Computed values

cubic Co3 Fe1 N1 (space group Pm-3m) by r2SCAN -> distance to the convex hull 84 meV atom⁻¹, cohesive energy 4.73 eV atom⁻¹, DOS(EF) 0.65 per eV per atom, bare Sommerfeld coefficient 7.65 mJ/(mol K²), crystallographic density Dx 7.98 g/cm^3
rhombohedral Co1 Hf3 Se6 (space group R-3) by r2SCAN -> distance to the convex hull 89 meV atom⁻¹, cohesive energy 5.21 eV atom⁻¹, DOS(EF) 0.35 per eV per atom, bare Sommerfeld coefficient 8.2 mJ/(mol K²), crystallographic density Dx 8.03 g/cm^3, formation energy with SOC -1.307 eV atom⁻¹
AgIn12Bi3 (space group P4/mmm) by r2SCAN -> distance to the convex hull 82 meV atom⁻¹, cohesive energy 2.37 eV atom⁻¹, DOS(EF) 0.42 per eV per atom, bare Sommerfeld coefficient 15.7 mJ/(mol K²), crystallographic density Dx 8.03 g/cm^3, formation energy with SOC 0.036 eV atom⁻¹
monoclinic Co1 Cr2 Se6 Tl2 (space group C2/m) by r2SCAN -> distance to the convex hull 41 meV atom⁻¹, cohesive energy 3.40 eV atom⁻¹, DOS(EF) 0.32 per eV per atom, bare Sommerfeld coefficient 8.2 mJ/(mol K²), crystallographic density Dx 6.67 g/cm^3, formation energy with SOC -0.554 eV atom⁻¹
tetragonal Bi1 P2 Pd7 (space group I4/mmm) by r2SCAN -> distance to the convex hull 46 meV atom⁻¹, cohesive energy 4.20 eV atom⁻¹, DOS(EF) 0.49 per eV per atom, bare Sommerfeld coefficient 11.5 mJ/(mol K²), crystallographic density Dx 10.48 g/cm^3, formation energy with SOC -0.398 eV atom⁻¹
SrCuAuSi2 (space group I-4m2) by r2SCAN -> distance to the convex hull 34 meV atom⁻¹, cohesive energy 4.14 eV atom⁻¹, DOS(EF) 0.30 per eV per atom, bare Sommerfeld coefficient 3.50 mJ/(mol K²), crystallographic density Dx 7.23 g/cm^3, formation energy with SOC -0.466 eV atom⁻¹
orthorhombic Mo1 Ta2 Zr1 (space group Immm) by r2SCAN -> distance to the convex hull 101 meV atom⁻¹, cohesive energy 6.83 eV atom⁻¹, DOS(EF) 0.96 per eV per atom, bare Sommerfeld coefficient 9.04 mJ/(mol K²), crystallographic density Dx 12.34 g/cm^3, formation energy with SOC -0.019 eV atom⁻¹
Eu2Ni4GeSi3 (space group P4mm) by r2SCAN -> distance to the convex hull 16 meV atom⁻¹, cohesive energy 4.75 eV atom⁻¹, DOS(EF) 0.89 per eV per atom, bare Sommerfeld coefficient 21.0 mJ/(mol K²), crystallographic density Dx 7.28 g/cm^3
orthorhombic Bi2 Mg6 Sn1 (space group Immm) by r2SCAN+rVV10 -> distance to the convex hull 123 meV atom⁻¹, cohesive energy 2.30 eV atom⁻¹, DOS(EF) 0.44 per eV per atom, bare Sommerfeld coefficient 9.36 mJ/(mol K²), crystallographic density Dx 4.55 g/cm^3, formation energy with SOC -0.116 eV atom⁻¹
monoclinic Br2 Cu3 F6 Ti1 (space group C2/m) by r2SCAN+U -> distance to the convex hull 53 meV atom⁻¹, DOS(EF) 0.30 per eV per atom, bare Sommerfeld coefficient 8.4 mJ/(mol K²), crystallographic density Dx 3.87 g/cm^3
tetragonal Ga1 La1 Pd2 Si1 (space group P4/nmm) by r2SCAN -> distance to the convex hull 0.0 meV atom⁻¹, cohesive energy 4.85 eV atom⁻¹, DOS(EF) 0.66 per eV per atom, bare Sommerfeld coefficient 7.75 mJ/(mol K²), crystallographic density Dx 7.89 g/cm^3
monoclinic Li5 O5 Rh1 (space group C2/m) by r2SCAN -> distance to the convex hull 36 meV atom⁻¹, cohesive energy 4.18 eV atom⁻¹, DOS(EF) 0.14 per eV per atom, bare Sommerfeld coefficient 3.7 mJ/(mol K²), crystallographic density Dx 3.59 g/cm^3